Computed values

Q: What does PBE+D3(BJ) give for a nanosheet of monoclinic TaPtAs$_2$Br$_2$ [Pm, monoclinic] (1L)?
A: The cleavage energy is 0.44 J/m².

Q: What does PBE+D3(BJ) give for a nanosheet of monoclinic WMo$_2$S$_3$Se$_3$ [Cm, monoclinic] (1L)?
A: The cleavage energy is 0.54 J/m².

Q: What does PET-OMAD-S+D3(BJ) (machine-learned potential) give for a nanosheet of monoclinic InGa$_2$Se$_2$S [Cm, monoclinic] (layer count 2)?
A: The cleavage energy is 0.47 J/m².

Q: What does LDA give for a sheet of 1T-HfS2 [P-3m1] (1 layer)?
A: The cleavage energy is 0.20 J/m².

Task: estimate the PBE+D3(BJ) result for a sheet of PbSiAs2 [R3m] (2 layers).
Answer: cleavage energy 0.27 J/m²

Task: estimate the LDA result for a nanosheet of hexagonal SiC [P$\bar{6}$m2, hexagonal] (layer count 3).
Answer: cleavage energy 0.29 J/m²

Task: estimate the PBE+D3(BJ) result for a nanosheet of trigonal ordered SnSe$_{0.5}$S$_{1.5}$ [P$\bar{3}$m1, trigonal] (1L).
Answer: cleavage energy 0.34 J/m²

Q: What does PBE+D3(BJ) give for a nanosheet of tetragonal SnCuO$_2$ [P4mm, tetragonal] (1L)?
A: The cleavage energy is 0.36 J/m².

Task: estimate the PBE+D3(BJ) result for a sheet of alpha-TiNI [Pmmn] (2 layers).
Answer: cleavage energy 0.33 J/m²

Task: estimate the r²SCAN+D3(BJ)-ATM result for a nanosheet of δ-GaSe [P6$_3$mc, hexagonal] (layer count 2).
Answer: cleavage energy 0.22 J/m²

Task: estimate the revPBE+D3(BJ)+SOC result for a nanosheet of rhombohedral PbSiCS [R3m, rhombohedral] (1L).
Answer: cleavage energy 0.35 J/m²

Q: What does LDA give for a sheet of Sb2S3 [C2/m] (1 layer)?
A: The cleavage energy is 0.18 J/m².

Q: What does PBE+D3(BJ) give for a nanosheet of monoclinic MoReS$_4$ [Cm, monoclinic] (1L)?
A: The cleavage energy is 0.58 J/m².

Q: What does MACE-MPA-0+D3(BJ) (machine-learned potential) give for a nanosheet of triclinic Sn$_3$Se$_2$S$_4$ [P$\bar{1}$, triclinic] (layer count 2)?
A: The cleavage energy is 0.36 J/m².

Q: What does LDA give for a sheet of alpha-PbO [P4/nmm] (2 layers)?
A: The cleavage energy is 0.33 J/m².

Q: What does vdW-DF2 give for a nanosheet of monoclinic CuCrBr$_4$ [P2/m, monoclinic] (1L)?
A: The cleavage energy is 0.24 J/m².